First-principles data

With r2SCAN with HSE06 band edges, we obtain for Si on the Al site (Si(Al)) in cubic Ga3AlP4 (No. 215) (remark: further charges may be stable) a transition level ε(0/+1) measured from the VBM of 2.25 eV and a transition level ε(0/+1) measured down from the CBM of 0.04 eV.
Calculations on Si on the Al site adjacent to Ga on the Al site (Si(Al)–Ga(Al)) in theta-Al2O3 (No. 12) with DFT-HSE06 yield a metastable transition level ε(0/+1) measured from the VBM of 6.00 eV, a metastable transition level ε(0/+1) measured down from the CBM of 0.57 eV, a metastable transition level ε(-1/0) measured from the VBM of 5.57 eV and a metastable transition level ε(-1/0) measured down from the CBM of 1.00 eV.
With DFT-r2SCAN, we obtain for tetragonal Ca2Pd4GaGe3 (No. 115) a spectral width of the hyperbolic regime of 0.00 eV and an average interband ε₂ between 800 and 2500 nm of 39.
With r2SCAN+U+rVV10, we obtain for trigonal Cs3LiMn2Br9 (No. 164) a magnetic moment per atom of 0.60 μB per atom.
Calculations on a (0001)-oriented surface of hexagonal Y3CuGeS7 (No. 173) (Ge termination above 3 S and, on the other side, S termination above 3 Y) with DFT-r2SCAN yield a mean specific surface energy of 0.77 J m⁻² and a mean direction-averaged surface stress (tensile positive) of 1.2 N/m.
Calculations on BaMg2(AsO4)2 (R-3) with DFT-r2SCAN yield a B/G of 1.38, a longitudinal elastic wave velocity (vl) of 5.31 km s⁻¹, a vt of 3.22 km s⁻¹, an average acoustic velocity of 3.56 km s⁻¹, a θD of 451 K and a minimum lattice thermal conductivity of 1.2 W/m-K.
Calculations on monoclinic BaPbSiS4 (No. 11) with r2SCAN+rVV10 yield a formation energy relative to the convex hull of 0.0 meV/atom, a cohesive energy per atom of 4.55 eV atom⁻¹, a crystal density of 4.68 g/cc and a formation enthalpy with spin-orbit coupling of -1.304 eV atom⁻¹.
Calculations on BaCuAs2 (Cmcm) with DFT-r2SCAN (remark: without LO-TO splitting) yield an ω_max(Γ) of 193 cm⁻¹.
With DFT-r2SCAN, we obtain for orthorhombic Sr2AgZn3 (No. 44) a color coordinate L* of 85, an a* value of 0.00, a CIE b* of -2 and a C* of 2.
With r2SCAN with HSE06 band edges, we obtain for C on the As site (C(As)) in rhombohedral CdGa4As4S (No. 160) (Wyckoff 3a (0, 0, 0.25), at the chemical potential limit that most favors the defect) a charge-state 0 formation energy (EF at the VB maximum) of 1.99 eV and a charge-state -1 formation energy (EF at the VB maximum) of 2.03 eV.
Calculations on rhombohedral CsLaZn2Br8 (No. 148) with DFT-HSE06 yield a theoretical band-gap energy of 4.26 eV.
With r2SCAN with HSE06 band edges, we obtain for La on the Sr site (La(Sr)) in orthorhombic Sr2Al2O5 (No. 46) (at the defect's most favorable μ limit) a formation energy (EF = Eg/2) of -1.05 eV.
Calculations on rhombohedral La2O3 (No. 167) (for T = 600 K) with DFT-r2SCAN yield a phonon thermal conductivity of 2.8 W/m-K, a monoisotopic lattice thermal conductivity of 2.8 W/m-K, a lattice thermal conductivity κL for 100 nm grains of 2.2 W/m-K, a lattice thermal diffusivity (D_lat) of 1.2 mm²/s, a ρc_v of 2.27 MJ/(m³ K) and a heat-capacity-weighted mean anharmonic linewidth relative to frequency (%) of 7.1.
Calculations on monoclinic Ti3Br7Cl (No. 8) with r2SCAN+U+rVV10 shifted to the HSE06 gap yield a refractive index at 589 nm in a direction 18° from the a axis of 1.83, a n (E ∥ b, λ = 589 nm) of 2.01 and a refractive index at 18° from [001] at a wavelength of 589 nm of 2.17.
With DFT-PBEsol, we obtain for monoclinic K2CdBrCl3 (No. 8) an ε(0) of 8.0.
With HSE06+SOC, we obtain for CB electrons in orthorhombic C5H7O2Tl (No. 45) a Seebeck coefficient S at T = 300 K and doping concentration 1e+18 cm⁻³ of -580 μV/K, a Seebeck coefficient S at T = 300 K and doping concentration 1e+19 cm⁻³ of -382 μV/K, a Seebeck coefficient S at T = 300 K and doping concentration 1e+20 cm⁻³ of -187 μV/K and a Seebeck coefficient S at T = 300 K and doping concentration 1e+21 cm⁻³ of -69 μV/K.
Calculations on PtPdNi2Si2 (P4mm) (-0.8% uniaxial strain along [001]) with OFR2 yield a mean density of states in a window of roughly ±0.2 eV centred on EF of 0.149 states/eV per atom, a strain energy of 0.624 meV/atom and a uniaxial stress σ (positive in tension) of -2.160 GPa.
Calculations on orthorhombic ThNI (No. 62) with G0W0@r2SCAN, before the exciton yield a one-shot GW bandgap before subtracting the exciton binding energy of 4.26 eV.
Calculations on monoclinic Na2SnO3 (No. 15) with DFT-r2SCAN yield an elastic stiffness C46 of 2.2 GPa.
With r2SCAN+U+SOC, we obtain for CB electrons in rhombohedral TiNb3O6 (No. 148) (remark: The undoped crystal's own electrons and holes change the coefficient by 10 μV/K or more up to 10¹⁸ per cm³ at 600 K and up to 10²⁰ at 900 K, and the second set's often at heavier doping and lower temperature too. Those values, of which some even have their sign reversed, hang on the gap, and on giving electrons and holes the same relaxation time. HSE06 gives these bands a gap of 1.36 eV) a maximum PF/τ at 300 K of 12 ×10¹⁰ W/(m K² s), a maximum PF/τ at 600 K of 14 ×10¹⁰ W/(m K² s) and a maximum PF/τ at 900 K of 13 ×10¹⁰ W/(m K² s).
With r2SCAN+rVV10, we obtain for C16H14F3N5O (P21) a principal component of the electric field gradient at the oxygen site of 16.1 ×10²¹ V/m², a quadrupole asymmetry parameter for oxygen of 0.96, an absolute value of the nuclear quadrupole coupling constant of oxygen of 9.97 MHz and a highest O NQR frequency of 2.66 MHz.
With r2SCAN+rVV10, we obtain for the 119Sn Mössbauer parameters of monoclinic SrSn2S3 (No. 14) a mean isomer shift δ with respect to CaSnO3 or SnO2 of 3.47 mm/s.
Calculations on CB electrons in tetragonal Cu6TaNbS8 (No. 115) with HSE06+SOC yield a Seebeck coefficient S at T = 300 K and doping concentration 1e+18 cm⁻³ of -561 μV/K, a Seebeck coefficient S at T = 300 K and doping concentration 1e+19 cm⁻³ of -366 μV/K, a Seebeck coefficient S at T = 300 K and doping concentration 1e+20 cm⁻³ of -193 μV/K and a Seebeck coefficient S at T = 300 K and doping concentration 1e+21 cm⁻³ of -76 μV/K.
Calculations on holes in the valence band of monoclinic LaB3O6 (No. 15) with HSE06+SOC yield a maximum PF/τ at 300 K of 19 ×10¹⁰ W/(m K² s), a maximum PF/τ at 600 K of 28 ×10¹⁰ W/(m K² s) and a maximum PF/τ at 900 K of 31 ×10¹⁰ W/(m K² s).